Simulation summary

Calculations on La<sub>3</sub>LuCu<sub>2</sub>O<sub>8</sub> (No. 99) with r2SCAN+U yield an average volume per atom of 13.7 A^3/atom. With r2SCAN+rVV10, we obtain for Tl3Pu2ZrTe6 (C2/m) an electron occupation of the 6s subshell per thallium atom of 1.9, a thallium 6s band centre (filled states only, valence band top at zero) of -5.58 eV, an electron occupation of the 6p subshell per thallium atom of 1.0, an electron occupation of the 6d subshell per plutonium atom of 2.0, an electron occupation of the 5f subshell per plutonium atom of 5.5 and a plutonium 5f band centre (filled states only, valence band top at zero) of -0.91 eV. Calculations on BaBiO2Cl (Cmcm) with DFT (r2SCAN) yield a ratio of bulk to shear moduli (K/G) of 2.02, a longitudinal elastic wave velocity (v<sub>l</sub>) of 3.36 km/s, a S-wave velocity V<sub>S</sub> of 1.83 km/s, a v<sub>m</sub> of 2.04 km/s, a Debye temperature of 217 K and a minimal lattice thermal conductivity (k<sub>min</sub>) of 0.50 W/m-K. With DFT (r2SCAN), we obtain for LaIn<sub>2</sub>Ga (No. 123) a width of the hyperbolic frequency range of 0.00 eV and an average interband contribution to Im(ε) in the 800–2500 nm range of 37. With r2SCAN+rVV10, we obtain for C<sub>7</sub>H<sub>6</sub>BFO<sub>2</sub> (No. 2) a C<sub>45</sub> of -1.1 GPa, a C<sub>46</sub> of -0.7 GPa and a C<sub>56</sub> of -0.8 GPa. Calculations on tin(IV) selenite (No. 14) with DFT (r2SCAN) yield a Raman shift of the strongest line of 409 cm⁻¹, an area percentage of the strongest Raman peak of 26, a Raman scattering efficiency of the most intense mode of 190 ×10⁻⁹ per cm per sr, a total Raman scattering efficiency of 750 ×10⁻⁹ per cm per sr and an isotropic average of the electronic dielectric tensor of 3.35. Calculations on Ag<sub>2</sub>GaAl<sub>3</sub> (No. 11) with DFT (r2SCAN) yield an unscreened plasma frequency of 5.58 eV, an RMS Fermi velocity of 9.30 ×10⁵ m/s, a ρ·λ of 15.6 ×10⁻¹⁶ Ω m², a minimum plasma frequency of 4.52 eV, a max. plasma freq. of 6.72 eV and a ρλ along the most favorable axis of 11.1 ×10⁻¹⁶ Ω m². Calculations on the (100) surface of WPt3 (Pmmn) (6.8 Å film) with DFT (PBEsol) yield a vacuum work function of 5.33 eV. Calculations on BaNbS<sub>4</sub> (No. 15) with r2SCAN+rVV10 yield a percentage of solar radiation absorbed by an opaque slab of 74 %, a luminous transmittance T<sub>lum</sub> for a 10 nm thin film of 70 %, a width of the hyperbolic frequency range of 0.14 eV and an average interband contribution to Im(ε) in the 800–2500 nm range of 2.0. With DFT (r2SCAN), we obtain for RbScS<sub>2</sub>O<sub>8</sub> (No. 164) (remark: doubtful) an electron effective mass m* of 1.33 m0. Calculations on Mn<sub>4</sub>AuS<sub>8</sub> (No. 216) with DFT (r2SCAN) yield an electron occupation of the 5d subshell per gold atom of 9.4, a centroid of the occupied Au 5d PDOS (E<sub>F</sub> = 0) of -4.31 eV, an electron occupation of the 3d subshell per manganese atom of 5.2, a centroid of the occupied Mn 3d PDOS (E<sub>F</sub> = 0) of -3.94 eV, an electron occupation of the 3p subshell per sulfur atom of 4.6 and a centroid of the occupied S 3p PDOS (E<sub>F</sub> = 0) of -3.79 eV. With DFT (r2SCAN), we obtain for Ca<sub>2</sub>Pd(PO<sub>4</sub>)<sub>2</sub> (No. 12) a ΔE(VB1–VB2) of 0.12 eV. Calculations on Ba<sub>2</sub>RhZn<sub>3</sub>Ge<sub>4</sub> (No. 115) with DFT (r2SCAN) yield an unscreened Drude ħω_p of 4.52 eV, a minimum principal-axis bare plasma energy ħω_p,min of 2.46 eV, a lowest plasmon excitation energy of 12.08 eV, a Q<sub>LSP</sub> (−ε′/ε″) at 633 nm of 0.13, a percentage of solar radiation absorbed by an opaque slab of 40 % and a luminous transmittance T<sub>lum</sub> for a 10 nm thin film of 29 %. Calculations on LiNbO3-type LiUO<sub>3</sub> with r2SCAN+U yield an energy above the ground-state hull of 0.0 meV per atom and a theoretical density of 7.60 g/cm3. With PET-OMat-S (machine-learned potential), we obtain for YFeSi (No. 129) a formation energy of -0.64 eV per atom. Calculations on AgAu5Ge (P4/mmm) with DFT (r2SCAN) yield a N(E<sub>F</sub>) including spin-orbit coupling of 0.29 per eV per atom. With DSH, we obtain for C6H3I3 (P212121) (at 4.5 GPa) a computed E<sub>g</sub> (direct) of 4.156 eV. With r2SCAN+rVV10, we obtain for MgIn<sub>2</sub>I<sub>6</sub> (No. 146) a computed minimum vertical band gap in the presence of SOC of 1.44 eV. Calculations on a N<sub>Se</sub> center in SbAsSe<sub>3</sub> (No. 62) (Wyckoff 4c, x = 0.3, y = 0.25, z = 0.71) with r2SCAN+rVV10 with HSE06 band edges yield a (0/1-) thermodynamic transition level above the valence band edge of 0.00 eV and a (0/1-) thermodynamic transition level below the conduction band edge of 0.93 eV. With r2SCAN+rVV10, we obtain for a (110)-oriented In<sub>4</sub>SbP<sub>3</sub> surface (No. 215) a surface energy γ of 0.70 J/m^2. Calculations on Ti4CoIr3Ge4 (Pm) with hybrid DFT (HSE06) yield an average DOS within approximately ±0.4 eV of the Fermi level of 0.351 states/eV per atom and a mixing enthalpy with respect to Pnma TiIrGe and Pnma TiCoGe of -3.175 meV per atom. Calculations on AgHg<sub>2</sub>AlSe<sub>4</sub> (No. 121) with HSE06+SOC yield an undoped Seebeck coefficient at 600 K of -620 μV/K and an undoped Seebeck coefficient at 900 K of -409 μV/K. Calculations on LaNi<sub>2</sub>SbC (No. 63) with DFT (PBEsol) yield a formation energy of -0.35 eV per atom. Calculations on Sr<sub>3</sub>Ga<sub>8</sub>Al<sub>3</sub> (No. 71) with DFT (r2SCAN) yield an imaginary part of the interband dielectric function at 0.5 eV of 82, an imaginary part of the interband dielectric function at 0.75 eV of 48, an imaginary part of the interband dielectric function at 1 eV of 37, an imaginary part of the interband dielectric function at 1.25 eV of 32, an imaginary part of the interband dielectric function at 1.5 eV of 30 and an imaginary part of the interband dielectric function at 2 eV of 31. Calculations on ErGePd2 (Pnma) with DFT (r2SCAN) yield a volume-normalized absorption cross section of a small nanosphere in water (400–700 nm) of 16 μm²/μm³ and a volume-normalized absorption cross section of a small nanosphere in water (700–1350 nm) of 4.8 μm²/μm³. With r2SCAN+rVV10 shifted to the HSE06 gap, we obtain for KNpPuCl<sub>6</sub> (No. 163) a computed absorption edge offset above E<sub>g</sub> of 0.02 eV, an E<sub>onset</sub> (direct absorption, α = 10/μm) of 1.50 eV, a direct optical absorption coefficient α at λ = 589 nm of 3.0 per μm and an ideal solar cell efficiency for a 0.5 μm thick absorber with direct absorption only of 31.5 %. Calculations on CdTa<sub>3</sub>B<sub>8</sub> (No. 191) with DFT (PBEsol) yield a lowest zone-center optical phonon frequency (negative if imaginary) of -66.29 cm⁻¹. Calculations on Na<sub>4</sub>BeH<sub>6</sub> (No. 9) with DFT (r2SCAN) yield an energy above the ground-state hull of 43 meV per atom, a cohesive energy per atom of 2.27 eV per atom and a theoretical density of 1.15 g/cm3. With DFT (r2SCAN), we obtain for LaCeNi<sub>2</sub>Ge<sub>4</sub> (No. 38) an unscreened plasma frequency of 3.27 eV, an RMS Fermi velocity of 3.66 ×10⁵ m/s, a ρ·λ of 18.5 ×10⁻¹⁶ Ω m², a minimum plasma frequency of 2.62 eV, a max. plasma freq. of 3.56 eV and a ρλ along the most favorable axis of 15.3 ×10⁻¹⁶ Ω m². Calculations on CoNiFe<sub>6</sub> (No. 65) with DFT (PBEsol) yield an average volume per atom of 10.9 A^3/atom. Calculations on V<sub>2</sub>Pt<sub>9</sub>Ga (No. 123) with DFT (r2SCAN) yield a N(E<sub>F</sub>) including spin-orbit coupling of 0.60 per eV per atom. Calculations on V<sub>2</sub>Se<sub>9</sub> (No. 15) with r2SCAN+rVV10 yield a square root of the per-axis mean-square displacement (MSD) of V at 0 K of 0.042 Å and a square root of the per-axis mean-square displacement (MSD) of Se at 0 K of 0.047 Å.